First-principles data

C<sub>10</sub>H<sub>18</sub>I<sub>2</sub>O<sub>4</sub>Sn [C2/c] was studied in r²SCAN + SOC, where its r²SCAN energy gap with spin-orbit interaction equals 3.89 eV.

Within r²SCAN + SOC, K<sub>2</sub>NaZnB<sub>5</sub>O<sub>10</sub> [C2/c] is found to have a r²SCAN energy gap with spin-orbit interaction of 4.74 eV.

BiHgO<sub>2</sub>Cl [P2<sub>1</sub>/m] was studied in r²SCAN + SOC, where its r²SCAN energy gap with spin-orbit interaction equals 2.36 eV.

C14H14Cu2I2N4 [P-1] was studied in r²SCAN + SOC, where its r²SCAN energy gap with spin-orbit interaction equals 1.24 eV.

In2SeS [R3m] was studied in r²SCAN + SOC, where its r²SCAN energy gap with spin-orbit interaction equals 0.27 eV.

Within r²SCAN + SOC, K<sub>2</sub>LiAlH<sub>6</sub> [R-3m] is found to have a r²SCAN energy gap with spin-orbit interaction of 3.26 eV.

Within r²SCAN + SOC, Mg<sub>4</sub>Te<sub>3</sub>S [Pmn2<sub>1</sub>] is found to have a r²SCAN energy gap with spin-orbit interaction of 2.95 eV.

SeI2 [Fd-3m] was studied in r²SCAN + SOC, where its r²SCAN energy gap with spin-orbit interaction equals 0.17 eV.

TlRh(CO<sub>3</sub>)<sub>2</sub> [R-3] was studied in r²SCAN + SOC, where its r²SCAN energy gap with spin-orbit interaction equals 2.16 eV.

Within r²SCAN + SOC, YBi(PO<sub>4</sub>)<sub>2</sub> [I-4m2] is found to have a r²SCAN energy gap with spin-orbit interaction of 4.18 eV.

Within r²SCAN + SOC, RbKSiSe3 [C2/m] is found to have a r²SCAN energy gap with spin-orbit interaction of 2.33 eV.

C<sub>12</sub>H<sub>16</sub>Cl<sub>2</sub>N<sub>2</sub>Si [P-1] was studied in r²SCAN + SOC, where its r²SCAN energy gap with spin-orbit interaction equals 3.64 eV.

Within r²SCAN + SOC, monoclinic sodium azide is found to have a r²SCAN energy gap with spin-orbit interaction of 4.49 eV.

C<sub>9</sub>H<sub>15</sub>N<sub>3</sub>O<sub>6</sub>S [P-1] was studied in r²SCAN + SOC, where its r²SCAN energy gap with spin-orbit interaction equals 2.52 eV.

Sr<sub>3</sub>CdF<sub>8</sub> [I4/mmm] was studied in r²SCAN + SOC, where its r²SCAN energy gap with spin-orbit interaction equals 5.87 eV.

K<sub>5</sub>H<sub>3</sub>Cl<sub>2</sub> [C2/m] was studied in r²SCAN + SOC, where its r²SCAN energy gap with spin-orbit interaction equals 3.94 eV.

Within r²SCAN + SOC, Mg(ClO4)2·4H2O [C2/m] is found to have a r²SCAN energy gap with spin-orbit interaction of 6.35 eV.

monoclinic cesium hydrogen sulfate was studied in r²SCAN + SOC, where its r²SCAN energy gap with spin-orbit interaction equals 6.28 eV.

Ra<sub>4</sub>PbO<sub>5</sub> [I4] was studied in r²SCAN + SOC, where its r²SCAN energy gap with spin-orbit interaction equals 2.84 eV.

Within r²SCAN + SOC, Cs<sub>2</sub>B<sub>4</sub>O<sub>5</sub>(OH)<sub>4</sub>·H<sub>2</sub>O [P-1] is found to have a r²SCAN energy gap with spin-orbit interaction of 5.79 eV.

Within r²SCAN + SOC, SnGe2F6 [C2/c] is found to have a r²SCAN energy gap with spin-orbit interaction of 3.88 eV.

WN2 [P6422] was studied in r²SCAN + SOC, where its r²SCAN energy gap with spin-orbit interaction equals 1.12 eV.

Within r²SCAN + SOC, CdScF<sub>5</sub> [C2/c] is found to have a r²SCAN energy gap with spin-orbit interaction of 5.78 eV.

Within r²SCAN + SOC, K3GaO3 [C2/m] is found to have a r²SCAN energy gap with spin-orbit interaction of 3.33 eV.